Mg4TiSnO8 (space group No. 2), -0.5% biaxial strain in the (001) plane by PBEsol -> volume per atom 12 Å3/atom
MnNi3 (space group No. 166) by r2SCAN -> modulus of rigidity 91.2 GPa, Young's modulus (Y) 235 GPa, Poisson ratio 0.29, theoretical density 8.58 g/cm^3, hydrostatic bulk modulus 187 GPa, AU 0.37
BaV8O21 (space group No. 2), vacancy on the vanadium sublattice (v(V)), site 2i at 0.46 0.18 0.08, in the growth that favours it most by r2SCAN with HSE06 band edges (remark: further charges may be stable) -> formation energy with the Fermi level at midgap 4.68 eV
P2Te2O9 (space group No. 9) by r2SCAN -> peak center of the strongest Raman line 469 cm^-1, integrated intensity of the strongest Raman line as a percentage of the total 11, Raman efficiency of the strongest peak 90 ×10⁻⁹ per cm per sr, total Raman scattering efficiency S 830 ×10⁻⁹ per cm per sr, ⟨ε∞⟩ 3.65
La5NSe4 (space group I4/mmm) by r2SCAN+rVV10 -> light transmittance τv of a 10 nm layer 81 %, bandwidth of hyperbolic dispersion 0.00 eV, mean interband ε″ (800–2500 nm) 11
ordered Sn0.25Ge0.75Te (space group No. 31), (110) surface plane, terminated by half a plane of Te over Ge, from the bulk band edges by HSE06 -> surface IP 4.5 eV
HfSnBi (space group No. 129) by r2SCAN+rVV10 -> mean interband ε″ (800–2500 nm) 20
Ga5N4P (space group No. 160), neutral native Ga interstitial (Ga(i)), 30-atom cell by LDA -> density of states within about 0.4 eV of the Fermi energy 0.110 states/eV per atom
C6N3S2F8 (space group No. 2) by r2SCAN+rVV10 -> E(VB) − E(VB−1) 2.26 eV
delafossite CuAlO2 (space group No. 166) by r2SCAN -> percent change in lattice parameter a per 1% change in volume 0.41, percent change in lattice parameter c per 1% change in volume 0.18
CaMg2N2(0001) with a TaNi2(001) overlayer by r2SCAN+rVV10 (remark: this method failed a lab check: work of separation) -> work per unit area to separate the interface into two free surfaces 1.91 J m-2
spinel Dy2MgS4 by PBEsol -> modulus of rigidity 23 GPa, Young's modulus (Y) 63 GPa
CaTiO3(100)/rhombohedral LaAlO3(10-14) stack by r2SCAN+rVV10 with HSE06 band edges -> valence band discontinuity ΔEv (positive if higher in CaTiO3) -0.356 eV, conduction band discontinuity ΔEc (positive if higher in CaTiO3) -1.67 eV
FrNiAlF6 (space group No. 74), at 600 K by r2SCAN+U -> κL 1.4 W m⁻¹ K⁻¹, κL (isotopically pure) 1.4 W m⁻¹ K⁻¹, lattice thermal conductivity κL for 100 nm grains 1.3 W m⁻¹ K⁻¹, phononic thermal diffusivity 0.51 mm²/s, volumetric specific heat at constant volume 2.72 MJ/(m³ K), mode-heat-capacity-weighted average anharmonic linewidth as a percentage of frequency 5.9
Mg2Ge3O8 (space group No. 186) by r2SCAN -> theoretical density 4.91 g/cm^3, energy relative to competing phases 55 meV/atom, energy of cohesion 5.08 eV/atom
rhombohedral MoS2(0001) with a SrGa4(101) overlayer by r2SCAN+rVV10 -> shortest nearest-neighbour distance across the interface 2.97 Å, interfacial dipole shift -2.27 eV